Simulation summary

* ZnO(101̄0) covered by Zr₂Si: r²SCAN interface energy -4.09 J/m²
* TiAl2 on β-Ga2O3(010): r²SCAN interface energy 0.28 J/m²
* Si(001) covered by IrSi, with interfacial F: r²SCAN interface energy 0.62 J/m²
* 3C-SiC(110) covered by ScGa₃: r²SCAN interface energy 1.80 J/m²
* 3C-SiC(001) covered by Pd₂Si: r²SCAN interface energy 1.59 J/m²
* Si(001) covered by HfW₂: r²SCAN interface energy 0.28 J/m²
* AlN(0001) covered by Ni₂P: r²SCAN interface energy 1.83 J/m²
* ZnO(0001) covered by RhPb: r²SCAN interface energy 1.09 J/m²
* GaN(0001̄) covered by WGe₂: r²SCAN interface energy 1.67 J/m²
* Si(110) covered by AuCu: r²SCAN interface energy 0.71 J/m²
* Si(001) covered by ScPd: r²SCAN interface energy 0.24 J/m²
* ZnO(0001) covered by TaPd₂: r²SCAN interface energy -0.86 J/m²
* 4H-SiC(0001̄) covered by V₂Ga₅: r²SCAN interface energy 1.71 J/m²
* Ge(110) covered by YCu₂: r²SCAN interface energy -0.72 J/m²
* Mo3Ge on ZnO(10-10): r²SCAN interface energy 1.50 J/m²
* Lu5Si3 on Si(111): r²SCAN interface energy 0.76 J/m²